{"formula": "ZnPbO2", "sg": "P4mm", "case": "sheet, 2-layer", "xc": "LDA", "cleaving energy [J/m^2]": 0.58}